Calculated properties

[DFT (PBEsol)] wurtzite zinc oxide [P6_3mc, #186], -0.8% (11-20) biaxial strain: softest optical mode frequency at q = 0 (negative if unstable) = 85.70 1/cm
[rev-vdW-DF2] niobium trisulfide-I [P-1, #2], +1.6% (001) biaxial strain: energy difference ΔE with respect to the unstrained lattice = 4.432 meV per atom, average in-plane stress (tensile positive) = 2.468 GPa
[r2SCAN meta-GGA] W2CuNdO8 [P-1, #2], (-111) surface plane, O termination above O, from the bulk band edges (remark: 4f levels left out): E_vac − E_VBM = 5.81 eV
[r2SCAN+rVV10] V2EuO2F8 [P-1, #2]: magnetization M = 0.54 μ_B/atom